Formula & Space group & Case & Method & Remark & Result \\
\hline
LaScGe & Pnma & - & DFT-r2SCAN & - & D$_{calc}$ 5.49 g/cm3; energy relative to the most stable decomposition products 16 meV/atom; E$_{coh}$ per atom 4.76 eV/atom; density of states at the Fermi energy 0.41 per eV per atom \\
BaGd$_{2}$O$_{4}$ & Fd-3m & - & r2SCAN shifted to the HSE06 gap & - & static index of refraction (electronic only) 1.92; ε$_{∞}$ 3.67; refractive index at 589 nm 1.95; V$_{d}$ 35; direct absorption edge (α = 1 μm⁻¹) 4.96 eV; theoretical absorption edge offset above E$_{g}$ 0.47 eV \\
Na$_{3}$AlRu$_{2}$Si$_{2}$O$_{12}$ & I4$_{1}$/acd & - & DFT-r2SCAN & - & mean atomic volume 10.9 Å³/atom \\
Y2AuIn8 & P4/mmm & - & DFT-r2SCAN & - & B$_{0}$ 62 GPa \\
CaAl$_{2}$SiO$_{6}$ & P2$_{1}$/c & - & DFT-r2SCAN & - & effective mass of electrons at an angle of 27° to the normal of the ab plane 0.44 m₀; electron m* (∥ b) 0.46 m₀; electron effective mass at 2° from [10−1] 0.49 m₀ \\
Ba$_{2}$ZrTiO$_{6}$ & Fm-3m & - & DFT-r2SCAN & - & formation energy -3.56 eV/atom \\
ScTiSi & I4/mmm & - & DFT-r2SCAN & - & B$_{0}$ 102 GPa \\
La$_{2}$MgNiO$_{6}$ & R-3 & substitutional calcium impurity at the lanthanum site & r2SCAN with HSE06 band edges & - & zero-phonon line for electron capture in charge state 0 2.29 eV; structural relaxation energy after a defect of charge 0 captures an electron 0.58 eV; avg. phonon energy (e⁻ capture at q = 0) 51 meV; Huang–Rhys factor (lower bound) for electron capture in the 0 charge state 11.3; classical barrier for nonradiative electron capture in the 0 charge state 1.28 eV; free-to-bound emission peak (radiative electron capture, initial q = 0) 1.72 eV \\
FeCo & Imma & - & DFT-r2SCAN & - & Fe 3d contribution to N(E$_{F}$) in states per eV per Fe atom 0.34; Co 3d contribution to N(E$_{F}$) in states per eV per Co atom 0.39 \\
amorphous Y0.6Al0.4O1.5 on GaN & - & - & dielectric-dependent PBE0 & a learned potential made the glass & theoretical dielectric film band gap (E$_{g}$) 6.206 eV \\
ZrTe$_{3}$ & P2$_{1}$/m & negative charge carriers (e⁻) & r2SCAN+SOC & The undoped crystal's own electrons and holes change the coefficient by 10 μV/K or more up to 10²¹ per cm³ at 300 K, up to 10²¹ at 600 K and up to 10²¹ at 900 K, and the second set's often at heavier doping and lower temperature too. Those values hang on the overlap, and on giving electrons and holes the same relaxation time. r2SCAN can close a real gap. HSE06 gives these bands no gap & (S²σ/τ)_max at T = 300 K 8.2 ×10¹⁰ W/(m K² s); (S²σ/τ)_max at T = 600 K 27 ×10¹⁰ W/(m K² s); (S²σ/τ)_max at T = 900 K 46 ×10¹⁰ W/(m K² s) \\
ordered Ca$_{0.25}$Sr$_{0.75}$S & Cmmm & - & DFT-r2SCAN & - & formation energy -2.47 eV/atom \\
La$_{4}$ZnSn$_{8}$ & Pmm2 & - & DFT-r2SCAN & - & elastic constant C$_{11}$ 108 GPa; elastic constant C$_{12}$ 44.3 GPa; elastic constant C$_{13}$ 37.3 GPa; elastic constant C$_{22}$ 90.4 GPa; elastic constant C$_{23}$ 41.1 GPa; elastic constant C$_{33}$ 70.3 GPa \\
Ag$_{2}$BiO$_{3}$ & Pnna & - & DFT-r2SCAN & - & plasma energy 0.93 eV; RMS Fermi velocity 3.19 ×10⁵ m/s; ρ$_{0}$ × λ 190 ×10⁻¹⁶ Ω m²; smallest principal plasma frequency 0.64 eV; highest plasma frequency ω$_{p}$ in any direction 1.31 eV; ρ × λ (best axis) 101 ×10⁻¹⁶ Ω m² \\
Ti$_{2}$Ta$_{2}$C$_{3}$ & C2/m & (001) surface plane, Ti termination above C & DFT-r2SCAN & - & surface energy γ 2.39 J/m² \\
TaRuTe$_{4}$ & Pmn2$_{1}$ & - & r2SCAN+rVV10 & - & B$_{0}$ 42 GPa \\